## Ta11ReGe24 [C222]
DFT-r2SCAN results
calculated energy band gap: 0.00 eV

## rhombohedral InGeSe [R3̄m, no. 166]
r²SCAN+rVV10 results
In c-axis RMS displacement at 298 K: 0.119 angstrom
rms displacement of In perpendicular to c at 298 K: 0.113 angstrom
Ge c-axis RMS displacement at 298 K: 0.112 angstrom
rms displacement of Ge perpendicular to c at 298 K: 0.098 angstrom
Se c-axis RMS displacement at 298 K: 0.119 angstrom
rms displacement of Se perpendicular to c at 298 K: 0.108 angstrom

## triclinic Mn₄O₅(OH)₃ [P1, no. 1]
r²SCAN+U results
shear modulus of elasticity: 68 GPa
Young's modulus E: 178 GPa

## orthorhombic BaZn₂Si₂O₇ [Cmcm, no. 63], point defect Zn_Ba
r²SCAN with HSE06 band edges results
(0/+1) donor level above the valence band: 1.04 eV
(0/+1) donor level below the conduction band: 4.23 eV
(-1/0) acceptor level above the valence band: 4.62 eV
(-1/0) acceptor level below the conduction band: 0.64 eV
(-2/-1) double acceptor level above the valence band: 4.74 eV
(-2/-1) double acceptor level below the conduction band: 0.53 eV

## GaSe(0001) (P6̄m2) deposited on CuPN₂(110) (I4̄2d)
r²SCAN+rVV10 results
separation work: 0.416 J m-2
shortest interfacial contact distance: 2.54 angstrom
interface dipole: -0.710 eV

## rutile SnO₂ [P4₂/mnm, no. 136], Ta_Sn–Al_Sn center
DFT-HSE06 results
association energy (Fermi energy at the valence band edge, positive if bound): -0.14 eV
association energy (Fermi energy at mid-gap, positive if bound): 0.50 eV
association energy (Fermi energy at the conduction band edge, positive if bound): 0.50 eV
association energy (neutral defects, positive if bound): 2.59 eV

## θ-MnN [I4/mmm], Sb substituting for Mn, 1 in 16
r²SCAN+rVV10 results
average DOS within approximately ±0.4 eV of the Fermi level: 0.304 states/eV per atom
electron spin polarization in an energy window around EF: 4.89 %
total spin magnetic moment of the cell: 3.198 Bohr magnetons
maximum local spin moment: 3.717 Bohr magnetons

## tetragonal LaMnNiGe₂ [I4̄m2, no. 119]
DFT-r2SCAN results
Curie point Tc: 522 K
TMF: 658 K
Weiss temperature θW: 658 K
magnon bandwidth W: 122 meV

## monoclinic Ba₃In₂(PO₄)₄ [P2₁/c, no. 14], (100)-oriented surface, top layer O (out of PO), then O, P (out of PO) and O, from the bulk band edges
DFT-r2SCAN results
E_vac − E_VBM: 8.97 eV

## Ta5FeRu6 [Immm]
DFT-r2SCAN results
size of the spin moment per iron atom with spin-orbit interaction included: 2.97 Bohr magnetons

## amorphous Co₇₂B₁₂P₁₁Cr₅
DFT-r2SCAN results
remark: a learned potential made the glass
harmonic specific heat at 500 K: 0.477 J g⁻¹ K⁻¹
harmonic specific heat at 600 K: 0.484 J g⁻¹ K⁻¹

## tetragonal Hf₅TaRu₄ [P4/mmm, no. 123]
DFT-r2SCAN results
color coordinate L*: 77
redness (a*): 1
yellowness (b*): 5
chroma C*: 5

## orthorhombic YZnIn [Imm2, no. 44]
PET-MAD-S 1.6 (machine-learned potential) results
Voigt–Reuss–Hill shear modulus: 49.76 GPa
VRH Young's modulus: 118.6 GPa
Voigt-Reuss-Hill Poisson ratio ν_VRH: 0.192
longitudinal wave velocity of the polycrystalline aggregate: 4.453 km s⁻¹
S-wave velocity of the polycrystalline material: 2.749 km s⁻¹
elastic-constant Debye temperature TD: 319.2 K

## triclinic CsPTeO₅ [P1̄, no. 2]
r²SCAN + SOC results
valence-band spin-splitting energy: 0.00 meV
valence-band linear Rashba/Dresselhaus spin-splitting coefficient: 0.00 eV Å
SOC-induced conduction-band spin splitting: 0.00 meV
SOC-induced spin-splitting parameter α (conduction band): 0.00 eV Å

## tetragonal Mg₃WN₄ [I4̄2m, no. 121]
DFT-HSE06 results
calculated energy band gap: 4.15 eV

## amorphous Ga₄₀O₆₀, point defect Pt_Ga
DFT-HSE06 results
remark: this method missed its lab check; a learned potential made the glass; often inside a band
standard deviation of the vertical 0 → -1 trap level above the valence band edge, taken over sites: 0.35 eV
standard deviation of the vertical -2 → -3 trap level above the valence band edge, taken over sites: 0.70 eV

## orthorhombic Y₂Pd₂Sn [Cmmm, no. 65]
DFT-r2SCAN results
incompressibility: 90 GPa

## monoclinic ordered Ag₄Al₁.₅Ga₁.₅ [Pm, no. 6], Pm order with 58% unlike pairs
BLYP results
average DOS within approximately ±0.4 eV of the Fermi level: 0.291 states/eV per atom

## monoclinic Eu₂YbCoC₄ [C2/m, no. 12], 151Eu Mössbauer effect
DFT-r2SCAN results
Eu Mössbauer isomer shift with respect to EuF₃: -8.3 mm/s
e²qQ for Eu: -11.23 mm/s
principal EFG component Vzz at the Eu site: -8.94 ×10²¹ V/m²

## orthorhombic BaSr₂WN₄ [Pbca, no. 61]
DFT-r2SCAN results
calculated energy band gap: 2.74 eV

## Ti2Cu2Si2AsP [P4mm]
DFT-r2SCAN results
cell volume per atom: 14.1 Å³/atom

## Pd2PtAg5 [Pbam]
DFT-r2SCAN results
unscreened Drude plasma frequency ħω_p: 5.14 eV
minimum unscreened ħω_p over polarizations: 4.74 eV
LSPR quality factor −ε′/ε″ (λ = 633 nm): 0.51
solar absorptance of an opaque sample: 34 %
VLT (10 nm film): 33 %
hyperbolic bandwidth: 0.00 eV

## monoclinic Ba₂LaInSe₄ [P2/m, no. 10]
r²SCAN+rVV10 results
stiffness coefficient c46: 12.2 GPa

## monoclinic AlTeBr [C2/m, no. 12]
r²SCAN+rVV10 results
calculated smallest direct band-gap energy Eg,dir: 2.70 eV
calculated Eg^SOC: 2.31 eV